{"formula": "K3FeS3", "sg": "P21/c", "xc": "r2SCAN+rVV10", "Vzz(Fe) [×10²¹ V/m²]": 3.71, "EFG asymmetry parameter η at the Fe site": 0.43}
{"formula": "Be2SnPbAs4", "sg": "I-4", "case": "at 2 GPa", "xc": "HSE12s", "theoretical smallest direct gap [eV]": 0.856}